We ran MACE-MPA-0 (machine-learned potential) on rhombohedral Ta₂TiCo₉ (R3m) and found that its cell volume V (hexagonal axes) is 434.8 Å³ and its number of atoms in the cell is 36.
We ran r2SCAN meta-GGA on rhombohedral YNi₂In (R3̄m) and found that its unit cell volume (hexagonal axes, Z = 3) is 215.5 Å³.